First-principles data

compound, space group, theory, result
tetragonal HgCd₃Te₄, P4̄m2, r²SCAN+rVV10, mean atoms-in-molecules (AIM) charge on Hg 0.18 e; mean atoms-in-molecules (AIM) charge on Cd 0.60 e; mean atoms-in-molecules (AIM) charge on Te -0.50 e
monoclinic La₆Ru₃Ag, P2₁/m, r²SCAN, mean atoms-in-molecules (AIM) charge on La 1.10 e; mean atoms-in-molecules (AIM) charge on Ru -1.79 e; mean atoms-in-molecules (AIM) charge on Ag -1.22 e
trigonal CsInGa₂Cl₈, P3̄, r²SCAN+rVV10, mean atoms-in-molecules (AIM) charge on Cs 0.89 e; mean atoms-in-molecules (AIM) charge on In 0.84 e; mean atoms-in-molecules (AIM) charge on Ga 1.64 e; mean atoms-in-molecules (AIM) charge on Cl -0.63 e
tetragonal LaAgOS (lanthanum silver oxysulfide), P4/nmm, r²SCAN, mean atoms-in-molecules (AIM) charge on Ag 0.31 e; mean atoms-in-molecules (AIM) charge on La 2.07 e; mean atoms-in-molecules (AIM) charge on O -1.34 e; mean atoms-in-molecules (AIM) charge on S -1.04 e
CdTe, P63/m, r²SCAN+rVV10, mean atoms-in-molecules (AIM) charge on Cd 0.63 e; mean atoms-in-molecules (AIM) charge on Te -0.63 e
monoclinic Zr₄Co₂Al₅, P2/m, r²SCAN, mean atoms-in-molecules (AIM) charge on Zr 1.25 e; mean atoms-in-molecules (AIM) charge on Co -1.63 e; mean atoms-in-molecules (AIM) charge on Al -0.35 e
francisite-type YCu₃O₂(SeO₃)₂Cl, -, r²SCAN+U, mean atoms-in-molecules (AIM) charge on Y 2.35 e; mean atoms-in-molecules (AIM) charge on Cu 1.22 e; mean atoms-in-molecules (AIM) charge on Se 2.09 e; mean atoms-in-molecules (AIM) charge on Cl -0.77 e; mean atoms-in-molecules (AIM) charge on O -1.18 e
monoclinic Cs₂SnBr₄Cl₂, C2/m, r²SCAN+rVV10, mean atoms-in-molecules (AIM) charge on Cs 0.87 e; mean atoms-in-molecules (AIM) charge on Sn 1.92 e; mean atoms-in-molecules (AIM) charge on Br -0.59 e; mean atoms-in-molecules (AIM) charge on Cl -0.65 e